r²SCAN gives Al2SiO5 [Pnnm] (300 K) a lattice thermal conductivity of 11 W/(m K), an isotopically pure lattice thermal conductivity of 11 W/(m K), a lattice thermal conductivity in 100 nm grains of 6.8 W/(m K), a lattice thermal diffusivity of 4.7 mm²/s, an isochoric heat capacity of 2.38 MJ/(m³ K) and a heat capacity weighted anharmonic linewidth percent of frequency of 1.8. As measured, Al2SiO5 (Pnnm) has a thermal conductivity of 11 W/(m K) (andalusite, 273 K). r²SCAN+rVV10 predicts that hexagonal CaP (10-10) with a cubic Al (110) overlayer has a shortest distance across of 2.42 Å and an interface dipole of 1.48 eV.